First-principles data

W2C in Pnnm, orthorhombic by PET-OMAD-S (machine-learned potential) => conventional cell volume 73.82 Å³, number of formula units Z 2
Ca2Pd2Ga in Immm by r2SCAN => conventional cell volume (Z = 2) 215.0 Å³, volume per atom 21.50 Å³
La5SeS4 in Immm, orthorhombic by r2SCAN+rVV10 => conventional cell volume 516.2 Å³, number of formula units Z 2
CAsOF7 in Cm, monoclinic by rev-vdW-DF2 => conventional cell volume 280.4 Å³, number of atoms in the cell 20, volume per atom 14.02 Å³
CsTaN2 in I-42d, tetragonal by PET-MAD-S 1.6+D3(BJ) (machine-learned potential) => conventional cell volume 334.0 Å³, number of formula units Z 4
AgMg4ScS6 in Fddd by r2SCAN => conventional cell volume 1743 Å³, number of formula units Z 8
YSc7Al24N32 in Cmm2 by r2SCANh => conventional cell volume (Z = 2) 1466 Å³, volume per atom 11.45 Å³
KCuFeBr5 in P1, triclinic by r2SCAN+U+rVV10 => conventional cell volume (16 atoms) 462.7 Å³, volume per atom 28.92 Å³